{"formula": "Mo2SSe2Te", "sg": "P3m1", "xc": "LDA", "unit cell volume [Å³]": 118.7, "number of formula units Z": 1}
{"formula": "Rb₈Mo₃O₁₆As", "sg": "P1̄, triclinic", "xc": "r²SCAN", "unit cell volume (56 atoms) [Å³]": 1127, "volume per atom [Å³]": 20.13}
{"formula": "ZrNi7", "sg": "P-6m2", "xc": "PET-OMat-S (machine-learned potential)", "unit cell volume [Å³]": 95.35, "number of formula units Z": 1}
{"formula": "FeSb₃O₆", "sg": "Cc, monoclinic", "xc": "r2SCAN+U+rVV10", "unit cell volume [Å³]": 614.8, "number of formula units Z": 4}
{"formula": "Cu₄LaF₁₂", "sg": "Immm, orthorhombic", "xc": "r²SCAN", "unit cell volume (Z = 2) [Å³]": 462.1, "volume per atom [Å³]": 13.59}
{"formula": "In₇Pd₈Zr", "sg": "Pm3̄m, cubic", "xc": "r²SCAN", "unit cell volume [Å³]": 281.9, "number of formula units Z": 1}
{"formula": "BiSb3Te6", "sg": "Pm", "xc": "PET-OMat-S+D3(BJ) (machine-learned potential)", "unit cell volume [Å³]": 324.5, "number of formula units Z": 1}
{"formula": "KOH", "sg": "P2₁/c, monoclinic", "xc": "revPBE", "unit cell volume (12 atoms) [Å³]": 259.3}
{"formula": "BaPbOTe", "sg": "C2/m", "xc": "r2SCAN+rVV10", "unit cell volume [Å³]": 519.8, "number of formula units Z": 4}
{"formula": "Mo₂Ta", "sg": "Fmmm, orthorhombic", "xc": "EAM (force field)", "unit cell volume [Å³]": 195.3, "number of atoms in the cell": 12}
{"formula": "Al3GaAs2Sb2", "sg": "Pmm2", "xc": "PBE+D3(BJ)", "unit cell volume [Å³]": 209.7, "number of atoms in the cell": 8}
{"formula": "Mg₃AuRh₄", "sg": "P4/mmm, tetragonal", "xc": "PET-MAD-S 1.6 (machine-learned potential)", "unit cell volume [Å³]": 119.6, "number of formula units Z": 1, "volume per atom [Å³]": 14.95}
{"formula": "Be8Cd8Si16BiAs31", "sg": "P1", "xc": "r2SCANh", "unit cell volume (Z = 1) [Å³]": 1375}
{"formula": "TaSiC₂", "sg": "P3m1, trigonal", "xc": "PET-MAD-S 1.6 (machine-learned potential)", "unit cell volume [Å³]": 97.94, "number of atoms in the cell": 8, "volume per atom [Å³]": 12.24}
{"formula": "α-MoO₃", "xc": "r2SCAN+rVV10", "unit cell volume (16 atoms) [Å³]": 197.8}
{"formula": "Co2GaAl", "sg": "P4/mmm", "xc": "GGA-PBEsol", "unit cell volume [Å³]": 45.37, "number of formula units Z": 1, "volume per atom [Å³]": 11.34}